Simulation summary

crystal; space group; functional; result
AlTiN2; R-3m, #166; r2SCAN; "conventional cell volume (hexagonal axes) 107.0 Å³; number of atoms in the cell 12; volume per atom 8.920 Å³"
CsAuTe; Cmcm, #63; HSE06; conventional cell volume (12 atoms) 536.1 Å³
PdNiSi; P63/mmc; PBEsol; conventional cell volume (6 atoms) 73.32 Å³
Mn2SnTiO6; R3, #146; PBEsol; "conventional cell volume (hexagonal axes) 336.6 Å³; number of atoms in the cell 30; volume per atom 11.22 Å³"
Cu2InAl3; Fmm2, #42; PBEsol; "conventional cell volume 376.3 Å³; number of atoms in the cell 24"
B3 beryllium telluride; -; RPBE; "conventional cell volume 187.0 Å³; number of formula units Z 4"
ScInGe; Cmcm, #63; r2SCAN; "conventional cell volume 249.6 Å³; number of formula units Z 4"
Nb8Mo6IrRu; Fmmm, #69; r2SCAN; "conventional cell volume 1056 Å³; number of atoms in the cell 64"
Co4SiGe3; R3; PBEsol; "conventional cell volume (hexagonal axes) 277.6 Å³; number of formula units Z 3"
In; Fm-3m; PBE; conventional cell volume (4 atoms) 109.8 Å³
half-Heusler ScAuSn; -; MACE-MPA-0 (machine-learned potential); "conventional cell volume 278.8 Å³; number of atoms in the cell 12"
Mg2CdTe3; Cc, #9; PET-OMat-S (machine-learned potential); "conventional cell volume 843.3 Å³; number of atoms in the cell 24"
Ba2InSbO6; P4/mmm, #123; PBEsol; "conventional cell volume (10 atoms) 143.5 Å³; volume per atom 14.35 Å³"
ScHfCu; P4/nmm, #129; r2SCAN; conventional cell volume (Z = 2) 114.3 Å³
Cd2Ir2Al3Sn; Cm, #8; SOGGA; "conventional cell volume (Z = 2) 283.5 Å³; volume per atom 17.72 Å³"
HgTl5Te2; Pbam, #55; r2SCAN; "conventional cell volume 511.5 Å³; number of formula units Z 2"
BaSrPt2As2; P-3m1; PBEsol; "conventional cell volume 146.0 Å³; number of atoms in the cell 6; volume per atom 24.34 Å³"
Rb2Te5; C2/m; r2SCAN; "conventional cell volume 567.0 Å³; number of formula units Z 2; volume per atom 40.50 Å³"
K2AuAsCl6; Fm-3m, #225; PET-MAD-S 1.6 (machine-learned potential); "conventional cell volume 1074 Å³; number of formula units Z 4"
MnPt5P; P4/mmm; PBEsol; "conventional cell volume (Z = 1) 103.7 Å³; volume per atom 14.82 Å³"
LaTa6Ru3; P4/mmm, #123; r2SCAN; conventional cell volume (10 atoms) 179.1 Å³
PdPb3; Cmce, #64; r2SCAN; conventional cell volume (32 atoms) 836.2 Å³
P2NH3I4; P1, #1; r²SCAN+D4; "conventional cell volume 546.8 Å³; number of formula units Z 2"
MgCdTe2; P-4m2; r2SCAN; "conventional cell volume 137.9 Å³; number of formula units Z 1; volume per atom 34.46 Å³"